[r²SCAN+rVV10] Cu2P8Se3Br2 (#57): hole effective mass along [001] = 1.2 m_e, m*h,a = 6.5 m_e, hole effective mass along b = 7.1 m_e
[r2SCAN meta-GGA] Ba2La4Ti5O18 (R3m): hole effective mass in the ab plane = 3.5 m_e, hole effective mass along [001] = 3.5 m_e
[r²SCAN+U] NaFe(SeO4)2 (#12): hole effective mass along b = 2.1 m_e, hole eff. mass (19° from [10−1]) = 2.3 m_e, hole eff. mass (11° from [101]) = 30 m_e
[r²SCAN+rVV10] RbSiH (#11): effective hole mass along a direction tilted 21° from the normal to the b–c plane = 0.69 m_e, hole eff. mass (8° from [10−1]) = 1.9 m_e, hole effective mass along b = 2.6 m_e
[r2SCAN meta-GGA] Y3ReO7 (yttrium rhenium oxide) (#20): hole effective mass along [001] = 1.8 m_e, hole effective mass along b = 5.5 m_e, m*h,a = 10 m_e
[r²SCAN+rVV10] C9H11NOS (#2): effective hole mass along a direction tilted 8° from the normal to the b–c plane = 5.7 m_e, hole eff. mass (19° from [01−1]) = 8.1 m_e, hole eff. mass (8° from [011]) = 11 m_e
[r²SCAN+rVV10] Rb2ZnCrS4 (Fddd): hole effective mass along b = 4.8 m_e, m*h,a = 16 m_e, hole effective mass along [001] = 30 m_e
[r²SCAN+rVV10] Er6CoBr10 (P-1): hole effective mass along [001] = 0.59 m_e, hole band mass in a direction inclined at 8° to [100] = 4.5 m_e, hole effective mass along b* = 10 m_e